DFT results

tetragonal PtZnGa in P4<sub>2</sub>/mmc by r2SCAN meta-GGA -> calculated VBM–CBM gap 0.0 eV
CuZn(110) on HfO2(100) (polar orthorhombic hafnia structure) by r2SCAN+rVV10 -> separation between the metal and substrate slabs 1.84 Å
amorphous Ta2O5, Br on O's site, mean over sites by HSE06 hybrid DFT (remark: this method missed its lab check; a learned potential made the glass) -> vertical charge transition level above the VBM, charge 0 to +1 3.36 eV, E<sub>CBM</sub> − ε<sub>vert</sub>(0→+1) 1.53 eV
wolframite-type MgWO<sub>4</sub>, biaxial ε<sub>∥</sub> = +1%, (001) plane by mTASK (remark: doubtful) -> harmonic mean of the directional hole effective masses 2.615 m0
cubic Ti<sub>4</sub>O<sub>3</sub>N in Pm-3m by r2SCAN meta-GGA -> N(E<sub>F</sub>) 0.58 per eV per atom
A15 V<sub>3</sub>Ir by r2SCAN meta-GGA -> λ 0.23, percentage of the electron-phonon coupling constant λ from the three lowest branches 10 %, superconducting transition temperature 0.00 K, anisotropic T<sub>c</sub> 0.00 K, phonon-enhanced Sommerfeld coefficient 4.8 mJ/(K² mol of formula units), spin-summed density of states at the Fermi energy 0.42 per eV per atom; vs expt.: superconducting temperature 1.7 K (A15)
orthorhombic Cs<sub>2</sub>ZrSb<sub>2</sub> in Ibam by r2SCAN+rVV10 -> absolute value of eQV_zz/h at the zirconium nucleus 31.9 MHz, frequency of the uppermost Zr NQR line 9.56 MHz, V<sub>zz</sub> at the Sb nucleus 14.8 ×10²¹ V/m², η<sub>Q</sub>(Sb) 0.25, absolute value of eQV_zz/h at the antimony nucleus 194 MHz, frequency of the uppermost Sb NQR line 57.6 MHz
monoclinic Sr<sub>2</sub>BiNbO<sub>6</sub> in C2/m, lattice parameters set to Ba<sub>2</sub>BiNbO<sub>6</sub> values by r2SCAN+rVV10 -> calculated minimum direct band gap 2.513 eV
rhombohedral Sc<sub>3</sub>N<sub>2</sub> in R-3m by r2SCAN meta-GGA (remark: metallic, and in good metals electrons carry most of the heat) -> bulk modulus divided by modulus of rigidity 2.09, longitudinal sound velocity 7.28 km s⁻¹, sound velocity v<sub>T</sub> (shear mode) 3.93 km s⁻¹, average acoustic velocity 4.39 km s⁻¹, T<sub>Debye</sub> 539 K, minimal lattice thermal conductivity (k<sub>min</sub>) 1.4 W/mK
orthorhombic Mg<sub>2</sub>HgSSe<sub>2</sub> in Cmc2<sub>1</sub> by DFT (PBEsol) -> arithmetic mean of the Voigt and Reuss shear moduli 14.90 GPa, E<sub>VRH</sub> 40.77 GPa, ν<sub>VRH</sub> 0.368, longitudinal sound velocity v<sub>l</sub> (polycrystalline) 3.891 km s⁻¹, transverse sound velocity v<sub>t</sub> of the polycrystalline aggregate 1.779 km s⁻¹
orthorhombic MgYCo<sub>2</sub>Cu<sub>2</sub> in Imm2 by LAK (remark: doubtful: it includes the strain energy of another functional's geometry) -> ΔE<sub>f</sub> -0.1 eV atom⁻¹
monoclinic C<sub>9</sub>H<sub>9</sub>Br<sub>2</sub>CuN<sub>2</sub> in C2/m by r2SCAN+rVV10 shifted to the HSE06 gap -> calculated onset energy in excess of the band gap E<sub>g</sub> 0.05 eV, photon energy at which the direct absorption coefficient reaches 10 μm⁻¹ 1.27 eV, limiting efficiency of a 0.5-micrometre-thick solar cell based on the direct absorption spectrum 28.7 %
tetragonal PtSO<sub>4</sub> in P4<sub>2</sub>/m by r2SCAN meta-GGA -> G 17.9 GPa, modulus of elasticity 46.2 GPa, Poisson's ratio ν 0.29, density 5.87 g/cc, bulk modulus under hydrostatic loading 28.6 GPa, universal anisotropy index (5G_V/G<sub>R</sub> + K<sub>V</sub>/K<sub>R</sub> − 6) 3.1
Sr3Zn2Ga4 in C2/m by r2SCAN meta-GGA -> color coordinate L* 76, redness (a*) 3, color parameter b* 27, chroma C* 27
NaLi2MoF6 in R-3, -3% uniaxial strain along [0001] by LC-ωPBE -> atomic volume 12 Å3/atom
triclinic C<sub>15</sub>H<sub>10</sub>N<sub>4</sub> in P-1 by r2SCAN+rVV10 -> compression modulus 10 GPa
orthorhombic Sr<sub>2</sub>Au<sub>3</sub>Ge in Pmm2 by r2SCAN meta-GGA -> second-order elastic constant C<sub>44</sub> 20.1 GPa, second-order elastic constant C<sub>55</sub> 25.5 GPa, second-order elastic constant C<sub>66</sub> 23.9 GPa
tetragonal Pd<sub>5</sub>SnTe in P4/mmm by r2SCAN meta-GGA -> free-carrier plasma energy without interband screening 4.94 eV, negative of the ratio of the real to the imaginary part of the permittivity at 633 nm 0.59, absorptance averaged over the solar spectrum in the opaque limit 38 %, daylight transmission at 10 nm thickness 33 %, hyperbolic bandwidth 0.00 eV, average interband dielectric loss factor ε″ over the 800–2500 nm band 33
orthorhombic NaBa<sub>3</sub>Eu<sub>3</sub>Si<sub>6</sub>O<sub>20</sub> in Ama2 by r2SCAN meta-GGA -> bulk modulus divided by modulus of rigidity 2.06, longitudinal sound velocity 5.69 km s⁻¹, sound velocity v<sub>T</sub> (shear mode) 3.09 km s⁻¹, average acoustic velocity 3.44 km s⁻¹, T<sub>Debye</sub> 416 K, minimal lattice thermal conductivity (k<sub>min</sub>) 1.1 W/mK
Ta3Sb(PO4)6 in R3 by r2SCAN meta-GGA -> P 3p PDOS per atom integrated over occupied states 1.0, P 3p-band center vs. VBM (occupied states) -6.66 eV, O 2p PDOS per atom integrated over occupied states 5.0, O 2p-band center vs. VBM (occupied states) -4.42 eV
Ga2SnGeSe2 in R3m by r2SCAN+rVV10 -> softest optical mode frequency at q = 0 (negative if unstable) 44.51 cm^-1
Ga2SbS4 in I4/m by HSE06 hybrid DFT -> calculated VBM–CBM gap 1.8 eV
orthorhombic Mg<sub>6</sub>Ni<sub>2</sub>Sn in Immm by r2SCAN meta-GGA -> interband ε<sub>2</sub> at 0.5 eV 96, interband ε<sub>2</sub> at 0.75 eV 61, interband ε<sub>2</sub> at 1 eV 37, interband ε<sub>2</sub> at 1.25 eV 30, interband ε<sub>2</sub> at 1.5 eV 28, interband ε<sub>2</sub> at 2 eV 22
monoclinic Nb<sub>10</sub>CoIr in C2/m by r2SCAN meta-GGA -> density 9.633 g/cc, mean nearest-neighbour (NN) spacing 2.756 Å, lattice parameter a 9.140 Å, b 6.530 Å, c 7.189 Å, lattice angle β of the conventional cell 108.5 °
barium bromapatite (Ba<sub>5</sub>(PO<sub>4</sub>)<sub>3</sub>Br) by r2SCAN shifted to the HSE06 gap -> static refractive index n(0) 1.72, high-frequency relative permittivity 2.97, n(589 nm) 1.74, long-wavelength refractive-index anisotropy 0.008, 589 nm birefringence 0.008, ν<sub>d</sub> 59
monoclinic KAgCl<sub>4</sub> in C2/c by r2SCAN+rVV10 -> average electron effective mass 8.50 m0
tetragonal Ba<sub>4</sub>TeSe<sub>3</sub> in I4/mmm by r2SCAN+rVV10 -> conduction-band effective mass parallel to the ab plane 0.37 m0, conduction-band effective mass along c 0.54 m0
monoclinic Zr<sub>6</sub>NbN<sub>8</sub> in Cm by isotropic Eliashberg theory in r2SCAN -> superconducting critical temperature T<sub>c</sub> from the isotropic Eliashberg equations 4.3 K
monoclinic La<sub>6</sub>N<sub>3</sub>SeS<sub>2</sub> in C2/m by r2SCAN meta-GGA -> V<sub>zz</sub> at the Se nucleus 1.59 ×10²¹ V/m², η<sub>Q</sub>(Se) 0.05, V<sub>zz</sub> at the S nucleus 0.95 ×10²¹ V/m², η<sub>Q</sub>(S) 0.03, absolute value of eQV_zz/h at the sulfur nucleus 1.59 MHz, frequency of the uppermost S NQR line 0.796 MHz
rhombohedral Li<sub>2</sub>ZrTeO<sub>6</sub> in R3, conduction electrons by r2SCAN with spin–orbit coupling -> thermopower S with 1e+18 carriers/cm³ at 900 K -707 μV/K, thermopower S with 1e+19 carriers/cm³ at 900 K -509 μV/K, thermopower S with 1e+20 carriers/cm³ at 900 K -313 μV/K, thermopower S with 1e+21 carriers/cm³ at 900 K -136 μV/K
orthorhombic SrO<sub>3</sub> in Aea2, conduction electrons by HSE06 with spin–orbit coupling -> thermopower S with 1e+18 carriers/cm³ at room temperature -512 μV/K, thermopower S with 1e+19 carriers/cm³ at room temperature -316 μV/K, thermopower S with 1e+20 carriers/cm³ at room temperature -139 μV/K, thermopower S with 1e+21 carriers/cm³ at room temperature -36 μV/K
PbMg2Cl6 in P-31m by r2SCAN+rVV10 -> compression modulus 41 GPa